Computed values

Crystal  Symmetry  System  Method  Result  lab value
Ga2AlAs3  I-4m2  +0.75% uniaxial strain along [100]  GGA-PBEsol  hole mass (harmonic mean over directions) 0.120 m_e; energy relative to the unstrained cell 0.407 meV/atom; uniaxial stress, positive in tension 0.797 GPa  -
zinc-blende ZnS  F$\bar{4}$3m, No. 216  (001)-plane biaxial strain: +2.4%, cell clamped out of plane  LDA  hole mass (harmonic mean over directions) 0.326 m_e; energy relative to the unstrained cell 12.06 meV/atom; mean in-plane stress, positive in tension 4.089 GPa  unstrained ZnS (zincblende, F-43m): hole mass 0.59 m_e (300 K)
ordered CdS$_{0.5}$Se$_{0.5}$  P$\bar{4}$m2, No. 115  ε_[001] = +1%, uniaxial  WC  hole mass (harmonic mean over directions) 0.190 m_e  -
zinc-blende GaAs  F-43m  +3% uniaxial strain along [001]  GLLB-SC  hole mass (harmonic mean over directions) 0.077 m_e  unstrained GaAs (F-43m): hole mass 0.47 m_e